1. HfTi2Nb3 (C2/m), (010) surface: PBEsol WF 4.46 eV
2. hexagonal ZrAuGa (P6̄m2), (101̄0) face, Au-terminated, with Zr beneath: r²SCAN WF 5.04 eV
3. tetragonal NiGa₂ (I4/mmm), (101) face, no spin: r2SCAN+rVV10 WF 4.51 eV
4. tetragonal SrCu₂GeSi (I4mm), (101) face, Sr-terminated, with Cu and Si beneath: r²SCAN WF 1.82 eV
5. TiTa3N4 (Pm-3m), (221) surface, ending in 2 Ta (out of Ta2N2) over TiTaN2: r²SCAN WF 4.64 eV
6. tetragonal Co₄Ru₃ (I4/mmm), (103) face: r²SCAN WF 4.65 eV
7. tetragonal Ca₅Si₃ (I4/mcm), (102) face: r²SCAN WF 2.97 eV
8. hexagonal GdZnIn (P6₃/mmc), (101̄0) face, terminated by a half layer of Gd, with ZnIn beneath: r²SCAN WF 3.33 eV
9. Ni3Si (P63/mmc), (0001) surface, no spin: r²SCAN WF 5.07 eV
10. Lu2NiAl (Fm-3m), (331) surface: r²SCAN WF 3.44 eV
11. cubic Zr₃Zn (Pm3̄n), (110) face, Zr-terminated, with Zr and Zr beneath: r²SCAN WF 3.35 eV
12. orthorhombic PaSc₂Fe (Pnma), (031) face: r²SCAN WF 3.60 eV
13. orthorhombic NbPdB (Pnma), (001) face: r²SCAN WF 4.18 eV
14. Sr3Al2Ge2, (010) film, about 7 Å thick, with Ga for the outermost Al: AM05 WF 2.31 eV
15. orthorhombic TaVB₃ (Cmcm), (170) face: r²SCAN WF 4.52 eV
16. Mo2CrRuN4 (P-3m1), (10-10) surface, 12.2 Å film: PBEsol (remark: doubtful) WF 4.88 eV
17. orthorhombic CaCuIn₂ (Cmcm), (001) face, CaCu-terminated, with In beneath: r²SCAN WF 2.70 eV
18. orthorhombic Ti₃VC₄ (Cmmm), (201) face, Ti₃VC₄-terminated, with Ti₃VC₄ beneath: r²SCAN WF 4.15 eV
19. tetragonal Mg₃Pt₁₇Ga₄ (I4/mmm), (001) face: r²SCAN WF 4.71 eV
20. tetragonal Sr₄Zn (I4/m), (101) face, 11.2 Å film: r²SCAN WF 2.49 eV
21. tetragonal AlZrSbO₆ (P4₂nm), (111) face, O-terminated, with Sb beneath: r²SCAN WF 7.06 eV
22. tetragonal UFeGa₅ (P4/mmm), (001) face, terminated by a half layer of Fe, with 2 Ga beneath: r²SCAN WF 4.07 eV
23. LaMg4Rh (Pmma), (001) surface, ending in Mg over 2 Mg: r²SCAN WF 3.49 eV
24. WMo3 (Fm-3m), (210) surface: r²SCAN WF 4.15 eV
25. ScNiPtCu (Pmmm), (010) surface, ending in NiCu over ScPt: r²SCAN WF 4.28 eV
26. Bi2Cu2O2TeSe (P4mm), (102) surface, ending in O over Cu and Te: r²SCAN WF 3.97 eV
27. tetragonal TiMnIr₂ (P4/mmm), (111) face: r²SCAN WF 4.82 eV
28. orthorhombic VCoP (Pnma), (101) face: r²SCAN WF 4.15 eV
29. orthorhombic Pt₂NiGe (Fmmm), (001) face, Ge-terminated, with 2 Pt beneath: r²SCAN WF 4.91 eV
30. orthorhombic Sc₂Pd₂Ga (Immm), (100) face, 8.5 Å film: PBEsol WF 4.17 eV
31. GdTe (Fm-3m), (111) surface, ending in Gd over Te: r2SCAN+rVV10 WF 3.23 eV
32. orthorhombic VPd₂ (Pnma), (101) face: r²SCAN WF 4.47 eV